Computed values

We ran r2SCAN on a nickel interstitial in Sc2Ti2N3 (C2/m, #12) and found that its E_b of one added Ni atom is -2.10 eV, its relaxation volume Ω_rel of an interstitial nickel atom is 9.6 Å^3 and its net spin moment change of the simulation cell after inserting one nickel atom is 0.00 μ_B.